Simulation summary

Formula; Symmetry; System; Method; Remark; Result
WNi4; I4/m; +1.2% uniaxial strain along [110]; DFT (r2SCAN); -; lowest q = 0 optical phonon frequency ν_opt (minus sign if imaginary) 178.7 cm^-1
A15 V3Sb; -; -; HISS; -; lowest q = 0 optical phonon frequency ν_opt (minus sign if imaginary) 100.7 cm^-1
V2AlC MAX phase; -; -; optB88-vdW; -; lowest q = 0 optical phonon frequency ν_opt (minus sign if imaginary) 95.62 cm^-1
Mg2Cu6B; Fm-3m, no. 225; -; BEEF-vdW; -; lowest q = 0 optical phonon frequency ν_opt (minus sign if imaginary) 81.79 cm^-1
V6PtAl; Pm-3; -; HSE12s; -; lowest q = 0 optical phonon frequency ν_opt (minus sign if imaginary) 149.5 cm^-1
rutile VO2; P4_2/mnm, no. 136; -; SevenNet-l3i5 (machine-learned potential); doubtful: it relaxed to a cell whose proportions differ from the given one's by over 8%; lowest q = 0 optical phonon frequency ν_opt (minus sign if imaginary) 124.6 cm^-1
Hg2STe; R3m, no. 160; -; DFT (r2SCAN); -; lowest q = 0 optical phonon frequency ν_opt (minus sign if imaginary) 15.89 cm^-1
Er2PdAg; P4/mmm; -; PET-OMat-S (machine-learned potential); -; lowest q = 0 optical phonon frequency ν_opt (minus sign if imaginary) 64.93 cm^-1
TiP2O6F2; P-3m1; +1.5% biaxial strain in the (0001) plane; SevenNet-l3i5+D3(BJ) (machine-learned potential); -; lowest q = 0 optical phonon frequency ν_opt (minus sign if imaginary) 46.98 cm^-1
Sn3TiSSe7; Cm, no. 8; -; rVV10; -; lowest q = 0 optical phonon frequency ν_opt (minus sign if imaginary) 23.50 cm^-1
BeCd2O3; Imm2, no. 44; (001)-plane biaxial strain: -0.8%; DFT (PBEsol); -; lowest q = 0 optical phonon frequency ν_opt (minus sign if imaginary) 61.61 cm^-1
ZrTi2S5Se; P3m1, no. 156; -; HSE06+D3(BJ); -; lowest q = 0 optical phonon frequency ν_opt (minus sign if imaginary) 35.97 cm^-1
NbWMo3; I4mm, no. 107; -; PET-OMat-S (machine-learned potential); -; lowest q = 0 optical phonon frequency ν_opt (minus sign if imaginary) 110.3 cm^-1
Ta2NbGe3C6; P3m1, no. 156; -; MACE-MPA-0 (machine-learned potential); -; lowest q = 0 optical phonon frequency ν_opt (minus sign if imaginary) 37.72 cm^-1
SrCr2C2; I4/mmm, no. 139; (001)-plane biaxial strain: +1%; N12; -; lowest q = 0 optical phonon frequency ν_opt (minus sign if imaginary) 92.29 cm^-1
Ca2VO4; I4/mmm, no. 139; -; DFT (PBEsol); -; lowest q = 0 optical phonon frequency ν_opt (minus sign if imaginary) 126.6 cm^-1
Be4FeSi; F-43m, no. 216; -; AM05; -; lowest q = 0 optical phonon frequency ν_opt (minus sign if imaginary) 277.2 cm^-1
Mg3Zn3S2Se4; Cm, no. 8; -; DFT (r2SCAN); -; "lowest q = 0 optical phonon frequency ν_opt (minus sign if imaginary) 54.04 cm^-1; ε∞ (isotropic average) 4.982; long-wavelength refractive index n∞ averaged over polarisation directions 2.232"
La2Au3Ga; Pmm2; -; DFT (PBEsol); -; lowest q = 0 optical phonon frequency ν_opt (minus sign if imaginary) 56.64 cm^-1
hcp Au; P6_3/mmc, no. 194; -; DFT-LDA; -; lowest q = 0 optical phonon frequency ν_opt (minus sign if imaginary) 41.94 cm^-1
Zr2NiZn; P4/mmm, no. 123; -; DFT (PBEsol); -; lowest q = 0 optical phonon frequency ν_opt (minus sign if imaginary) 84.48 cm^-1
Nb4Co; I4/m, no. 87; lattice parameters set to Nb4Rh values; DFT (PBEsol); -; lowest q = 0 optical phonon frequency ν_opt (minus sign if imaginary) 118.1 cm^-1
MgHgZn3Te5; R3m, no. 160; -; DFT (r2SCAN); -; "lowest q = 0 optical phonon frequency ν_opt (minus sign if imaginary) 21.68 cm^-1; lattice thermal conductivity perpendicular to the c axis at 300 K 3.415 W m-1 K-1"
SrPbSe2; R-3m, no. 166; -; DFT (PBEsol); -; "lowest q = 0 optical phonon frequency ν_opt (minus sign if imaginary) 56.58 cm^-1; mean phonon thermal conductivity κph at a temperature of 300 K 1.862 W m-1 K-1; lattice thermal conductivity perpendicular to the c axis at 300 K 1.847 W m-1 K-1; κL,c(300 K) 1.892 W m-1 K-1; isotopically pure lattice thermal conductivity κ_pure at 300 K, averaged over x, y and z 1.873 W m-1 K-1"